Computed values

With r²SCAN, we obtain for tetragonal Ba$_3$AlO$_5$ (space group I4/mcm) a maximum ρλ over the transport axes of 76.8 ×10⁻¹⁶ Ω m² and a spin polarization of the current of -100 %.

With r²SCAN, we obtain for tetragonal ScAu$_5$Zn$_4$ (space group P4/mmm) a maximum ρλ over the transport axes of 17.0 ×10⁻¹⁶ Ω m².

Calculations on Pd4CuAu (space group P4/mmm) with r²SCAN yield a maximum ρλ over the transport axes of 10.2 ×10⁻¹⁶ Ω m².

Calculations on monoclinic MgAg$_2$Zn$_2$Ga$_2$ (space group C2/m) with r²SCAN yield a maximum ρλ over the transport axes of 19.9 ×10⁻¹⁶ Ω m².

With r²SCAN, we obtain for LaHg3 (space group P63/mmc) a maximum ρλ over the transport axes of 15.9 ×10⁻¹⁶ Ω m².

Calculations on monoclinic CrCo (space group Cm) with r²SCAN yield a maximum ρλ over the transport axes of 14.9 ×10⁻¹⁶ Ω m² and a spin polarization of the current of -10 %.

With r²SCAN, we obtain for Hf2Zr3Rh3 (space group Immm) a maximum ρλ over the transport axes of 24.0 ×10⁻¹⁶ Ω m².

With r²SCAN, we obtain for monoclinic La$_6$Rh$_3$C (space group P2$_1$/c) a maximum ρλ over the transport axes of 40.6 ×10⁻¹⁶ Ω m².

With r²SCAN, we obtain for orthorhombic Sc$_8$MnAl$_2$ (space group Immm) a maximum ρλ over the transport axes of 49.9 ×10⁻¹⁶ Ω m² and a spin polarization of the current of 18 %.

Calculations on orthorhombic In$_5$Sn$_2$Bi (space group Pbam) with r²SCAN yield a maximum ρλ over the transport axes of 24.2 ×10⁻¹⁶ Ω m².

Calculations on rhombohedral ScMg$_2$Cu$_9$ (space group R$\bar{3}$m) with r²SCAN yield a maximum ρλ over the transport axes of 14.2 ×10⁻¹⁶ Ω m².

With r²SCAN, we obtain for orthorhombic NiAu$_{14}$Sn (space group Amm2) a maximum ρλ over the transport axes of 14.4 ×10⁻¹⁶ Ω m².

With r²SCAN, we obtain for Ti4RuAg (space group P4/mmm) a maximum ρλ over the transport axes of 37.0 ×10⁻¹⁶ Ω m².

Calculations on La3Rh2Ag2Si4 (space group Immm) with r²SCAN yield a maximum ρλ over the transport axes of 27.0 ×10⁻¹⁶ Ω m².

With r²SCAN, we obtain for orthorhombic Mg$_3$Rh$_2$Au (space group Cmmm) a maximum ρλ over the transport axes of 24.8 ×10⁻¹⁶ Ω m².

With r²SCAN, we obtain for La3MgAg4 (space group P4/mmm) a maximum ρλ over the transport axes of 18.1 ×10⁻¹⁶ Ω m² and a spin polarization of the current of -2 %.

With r²SCAN, we obtain for tetragonal Ba$_2$SrNb$_5$O$_{15}$ (space group P4/mbm) a maximum ρλ over the transport axes of 114 ×10⁻¹⁶ Ω m².

With r²SCAN, we obtain for tetragonal Nb$_5$B$_2$Sb (space group I4/mcm) a maximum ρλ over the transport axes of 36.3 ×10⁻¹⁶ Ω m².

With r²SCAN, we obtain for hexagonal Y$_2$Pd$_7$Al$_{12}$ (space group P$\bar{6}$) a maximum ρλ over the transport axes of 65.2 ×10⁻¹⁶ Ω m².

With r²SCAN+rVV10, we obtain for monoclinic Ta$_2$VSe$_6$ (space group C2/m) a maximum ρλ over the transport axes of 743 ×10⁻¹⁶ Ω m².

Calculations on tetragonal MoIrZn$_2$ (space group P4mm) with r²SCAN yield a maximum ρλ over the transport axes of 17.3 ×10⁻¹⁶ Ω m².

With r²SCAN, we obtain for Y2Pt2Ge (space group C2/c) a maximum ρλ over the transport axes of 36.1 ×10⁻¹⁶ Ω m².

With r²SCAN, we obtain for orthorhombic LaRuB$_4$ (space group Pbam) a maximum ρλ over the transport axes of 51.6 ×10⁻¹⁶ Ω m².

Calculations on orthorhombic MnGaSe$_3$ (space group Cmc2$_1$) with r²SCAN+rVV10 yield a maximum ρλ over the transport axes of 98.8 ×10⁻¹⁶ Ω m² and a spin polarization of the current of 100 %.

Calculations on orthorhombic Ca$_3$Y$_3$Ni$_4$ (space group Amm2) with r²SCAN yield a maximum ρλ over the transport axes of 28.9 ×10⁻¹⁶ Ω m².

With r²SCAN, we obtain for orthorhombic TiPTe (space group Immm) a maximum ρλ over the transport axes of 162 ×10⁻¹⁶ Ω m².

With r²SCAN, we obtain for hexagonal Sr$_2$RhGa$_3$ (space group P6$_3$/mmc) a maximum ρλ over the transport axes of 26.7 ×10⁻¹⁶ Ω m².

With r²SCAN, we obtain for Ca4In2Al (space group R-3m) a maximum ρλ over the transport axes of 47.4 ×10⁻¹⁶ Ω m².

Calculations on tetragonal LaNiAgGa$_2$ (space group P4/nmm) with r²SCAN yield a maximum ρλ over the transport axes of 31.7 ×10⁻¹⁶ Ω m².

Calculations on orthorhombic Ca$_2$PtIn (space group Amm2) with r²SCAN yield a maximum ρλ over the transport axes of 31.7 ×10⁻¹⁶ Ω m².

With r²SCAN, we obtain for tetragonal La$_2$Pd$_4$GaP$_3$ (space group P$\bar{4}$m2) a maximum ρλ over the transport axes of 26.0 ×10⁻¹⁶ Ω m².

Calculations on monoclinic La$_2$Mg$_3$Ni$_2$Al (space group Cm) with r²SCAN yield a maximum ρλ over the transport axes of 45.9 ×10⁻¹⁶ Ω m².